First-principles data

formula; space group; functional; result
MgSnSe₂; P4/mmm, tetragonal; BEEF-vdW; "volume of the unit cell 101.4 Å³; number of formula units Z 1; volume per atom 25.35 Å³"
MgPb₃TeS₂Se; P1, triclinic; GGA-PBEsol; volume of the unit cell (16 atoms) 422.1 Å³
AgZnGa; P3m1; r²SCAN; "cell volume 48.72 Å³; number of atoms in the cell 3; volume per atom 16.24 Å³"
TaMo₂S₃Se₃; Cm, monoclinic; r2SCAN+D3(BJ); "unit cell volume 352.2 Å³; number of atoms in the cell 18"